Calculated properties

crystal	space group	functional	remark	result
LaMgNi2Zn2	P-3m1, trigonal	r2SCAN	-	elastic constant C11 148 GPa; elastic constant C12 75.3 GPa; elastic constant C13 50.6 GPa; elastic constant C33 124 GPa; elastic constant C44 30.9 GPa; elastic constant C14 7.3 GPa
Zn5Te4S	Imm2	r2SCAN+rVV10 and r2SCAN	-	elastic constant C11 97.7 GPa; elastic constant C12 25.3 GPa; elastic constant C13 44.4 GPa; elastic constant C22 101 GPa; elastic constant C23 45.5 GPa; elastic constant C33 77.3 GPa
EuSc3(BO3)4	C2/c, monoclinic	r2SCAN	elastically unstable	elastic constant C44 -14.3 GPa; elastic constant C55 69.7 GPa; elastic constant C66 63.3 GPa; elastic constant C15 9.6 GPa; elastic constant C25 12.4 GPa; elastic constant C35 37.0 GPa
Sr3Ga8	Immm	r2SCAN	-	elastic constant C11 117 GPa; elastic constant C12 27.9 GPa; elastic constant C13 28.0 GPa; elastic constant C22 67.7 GPa; elastic constant C23 30.1 GPa; elastic constant C33 119 GPa
Ba6GeP2	C2/m, monoclinic	r2SCAN+rVV10	-	elastic constant C44 10.8 GPa; elastic constant C55 9.9 GPa; elastic constant C66 5.5 GPa; elastic constant C15 1.1 GPa; elastic constant C25 -0.5 GPa; elastic constant C35 -3.3 GPa
Ca2LaZn4	Immm	r2SCAN	-	elastic constant C11 42.7 GPa; elastic constant C12 34.9 GPa; elastic constant C13 30.6 GPa; elastic constant C22 82.6 GPa; elastic constant C23 30.9 GPa; elastic constant C33 62.8 GPa
NbVMoRu	F-43m, cubic	r2SCAN	-	elastic constant C11 466 GPa; elastic constant C12 136 GPa; elastic constant C44 86.0 GPa
CaPdZn	Pnma, orthorhombic	r2SCAN	-	elastic constant C44 38.6 GPa; elastic constant C55 24.6 GPa; elastic constant C66 21.9 GPa
KTbMo2O8	Pbcn, orthorhombic	r2SCAN	-	elastic constant C11 105 GPa; elastic constant C12 20.9 GPa; elastic constant C13 29.7 GPa; elastic constant C22 32.3 GPa; elastic constant C23 24.3 GPa; elastic constant C33 73.6 GPa
Ag2Pd(SO4)2	P-1, triclinic	r2SCAN	-	elastic constant C24 -2.4 GPa; elastic constant C25 5.0 GPa; elastic constant C26 1.3 GPa; elastic constant C34 0.8 GPa; elastic constant C35 7.2 GPa; elastic constant C36 5.2 GPa
Ca2MgSi2O7	P21/c, monoclinic	r2SCAN	-	elastic constant C46 7.7 GPa
C15H12F2O2	P-1, triclinic	r2SCAN+rVV10	-	elastic constant C44 2.9 GPa; elastic constant C55 5.0 GPa; elastic constant C66 2.4 GPa; elastic constant C14 -0.3 GPa; elastic constant C15 -0.9 GPa; elastic constant C16 -0.9 GPa
Mg7Pd2Zn2	C2/m, monoclinic	r2SCAN	-	elastic constant C44 42.8 GPa; elastic constant C55 28.7 GPa; elastic constant C66 44.2 GPa; elastic constant C15 -5.7 GPa; elastic constant C25 14.3 GPa; elastic constant C35 -3.5 GPa
KEu2I5	P21/c, monoclinic	r2SCAN+rVV10	-	elastic constant C11 35.2 GPa; elastic constant C12 16.0 GPa; elastic constant C13 16.0 GPa; elastic constant C22 35.0 GPa; elastic constant C23 13.4 GPa; elastic constant C33 30.3 GPa
V2Pd8Al	C2/m	r2SCAN	-	elastic constant C11 273 GPa; elastic constant C12 149 GPa; elastic constant C13 109 GPa; elastic constant C22 216 GPa; elastic constant C23 154 GPa; elastic constant C33 259 GPa
SrCrVO5	C2/c	r2SCAN+U	elastically unstable	elastic constant C11 181 GPa; elastic constant C12 60.4 GPa; elastic constant C13 46.0 GPa; elastic constant C22 250 GPa; elastic constant C23 77.2 GPa; elastic constant C33 200 GPa
Mg6GaBi	Amm2, orthorhombic	r2SCAN	-	elastic constant C44 15.8 GPa; elastic constant C55 8.5 GPa; elastic constant C66 11.4 GPa
YMg4Al2	Cmmm, orthorhombic	r2SCAN	-	elastic constant C11 73.7 GPa; elastic constant C12 33.6 GPa; elastic constant C13 44.0 GPa; elastic constant C22 90.5 GPa; elastic constant C23 36.7 GPa; elastic constant C33 70.7 GPa
Y6GaP2S3	C2/m	r2SCAN	-	elastic constant C44 82.9 GPa; elastic constant C55 48.8 GPa; elastic constant C66 45.2 GPa; elastic constant C15 15.4 GPa; elastic constant C25 -9.3 GPa; elastic constant C35 -6.6 GPa
Fe5Co2	P-1, triclinic	r2SCAN	-	elastic constant C24 -1.1 GPa; elastic constant C25 -25.8 GPa; elastic constant C26 -14.9 GPa; elastic constant C34 -2.8 GPa; elastic constant C35 24.4 GPa; elastic constant C36 17.2 GPa
Sr3Mg2Cu4	C2/m, monoclinic	r2SCAN	-	elastic constant C11 54.8 GPa; elastic constant C12 26.6 GPa; elastic constant C13 22.5 GPa; elastic constant C22 64.2 GPa; elastic constant C23 39.7 GPa; elastic constant C33 48.4 GPa
CaReO4Cl·2H2O	Cmcm	r2SCAN	-	elastic constant C44 24.4 GPa; elastic constant C55 20.1 GPa; elastic constant C66 17.1 GPa
Ti4Ga5Al	P4/m, tetragonal	r2SCAN	-	elastic constant C16 -4.2 GPa
Ni2MnV3(PO4)6	P1, triclinic	r2SCAN+U	-	elastic constant C44 65.9 GPa; elastic constant C55 53.5 GPa; elastic constant C66 53.0 GPa; elastic constant C14 1.7 GPa; elastic constant C15 -15.9 GPa; elastic constant C16 8.0 GPa
CoRhGe	P4/nmm	r2SCAN	-	elastic constant C11 232 GPa; elastic constant C12 207 GPa; elastic constant C13 147 GPa; elastic constant C33 312 GPa; elastic constant C44 63.8 GPa; elastic constant C66 125 GPa
Pt4SiB	C2/m, monoclinic	r2SCAN	-	elastic constant C46 15.0 GPa
Y2PdSn3	Cm, monoclinic	r2SCAN	-	elastic constant C46 -17.3 GPa
Rb2TlAs	P21/m, monoclinic	r2SCAN+rVV10	-	elastic constant C44 13.0 GPa; elastic constant C55 6.9 GPa; elastic constant C66 4.9 GPa; elastic constant C15 -1.1 GPa; elastic constant C25 1.8 GPa; elastic constant C35 -0.8 GPa
Ni6IrCu	P4/mmm	r2SCAN	-	elastic constant C11 307 GPa; elastic constant C12 173 GPa; elastic constant C13 183 GPa; elastic constant C33 297 GPa; elastic constant C44 146 GPa; elastic constant C66 137 GPa
Ta4AlC2	Cmcm, orthorhombic	r2SCAN	-	elastic constant C44 105 GPa; elastic constant C55 165 GPa; elastic constant C66 193 GPa
CH4Co2O7P2	C2/c, monoclinic	r2SCAN+rVV10	-	elastic constant C11 131 GPa; elastic constant C12 53.8 GPa; elastic constant C13 57.7 GPa; elastic constant C22 118 GPa; elastic constant C23 63.9 GPa; elastic constant C33 135 GPa
LaYFe2Ge4	Pm, monoclinic	r2SCAN	-	elastic constant C46 -0.2 GPa